Computed values

Q: What does r2SCAN give for interstitial Zn in NiCu15 [P-6m2] (remark: with one Cu atom pushed out of its site)?
A: The single-Zn insertion potential is -1.48 V and the partial atomic volume of a single added Zn atom is 23.7 Å³.